r2SCAN predicts that Ag3Cl2F6Ge (space group C2/m) has a states at the Fermi level of 0.30 per eV per atom.

r2SCAN gives CuHfPtZn (space group F-43m) a states at the Fermi level of 0.50 per eV per atom.

r2SCAN+rVV10 gives Ti3VS8 (space group R-3m) a states at the Fermi level of 0.29 per eV per atom.

r2SCAN predicts that CrGaV4 (space group C2/m) has a states at the Fermi level of 0.71 per eV per atom.

r2SCAN+rVV10 gives PtS7Ta2 (space group C2/m) a states at the Fermi level of 0.083 per eV per atom.

r2SCAN predicts that Ba2O6ScTe (space group Fm-3m) has a states at the Fermi level of 0.29 per eV per atom.

r2SCAN gives Ag4SnZn2 (space group I4/mmm) a states at the Fermi level of 0.29 per eV per atom.

r2SCAN gives Ir2La2TiZr (space group Ibam) a states at the Fermi level of 1.04 per eV per atom.

r2SCAN predicts that Y4Al3Sn (space group Pmm2) has a states at the Fermi level of 0.57 per eV per atom.

r2SCAN gives Ca5Zn4Ge (space group P4/mmm) a states at the Fermi level of 0.59 per eV per atom.

r2SCAN gives La2MgNi (space group P4/mmm) a states at the Fermi level of 0.74 per eV per atom.

r2SCAN gives C15 PrFe2 (space group Fd-3m) a states at the Fermi level of 0.89 per eV per atom.

r2SCAN predicts that ScNiAs (space group Pnma) has a states at the Fermi level of 0.049 per eV per atom.

r2SCAN+U gives Cr2MnO8Ru (space group Cmmm) a states at the Fermi level of 0.33 per eV per atom.

r2SCAN predicts that CsK2(CO3)2 (space group C2/m) has a states at the Fermi level of 0.64 per eV per atom.

r2SCAN+rVV10 gives Bi3Se6Te (space group P21/m) a states at the Fermi level of 0.050 per eV per atom.

r2SCAN predicts that HoNi2P2 (space group I4/mmm) has a states at the Fermi level of 0.29 per eV per atom.

r2SCAN predicts that AuMg3Zn (space group Imma) has a states at the Fermi level of 0.36 per eV per atom.

r2SCAN predicts that Au8Pd2Zn (space group C2/m) has a states at the Fermi level of 0.31 per eV per atom.

r2SCAN+rVV10 gives BaEuHgTe3 (space group Cmcm) a states at the Fermi level of 0.13 per eV per atom.

r2SCAN gives GePtU (space group Pnma) a states at the Fermi level of 0.56 per eV per atom.

r2SCAN gives Ni5Cu2Sb (space group I4/mmm) a states at the Fermi level of 0.63 per eV per atom.

r2SCAN gives Zr3TiSb4 (space group R3) a states at the Fermi level of 0.47 per eV per atom.

r2SCAN predicts that BaSr2Au4 (space group Immm) has a states at the Fermi level of 0.43 per eV per atom.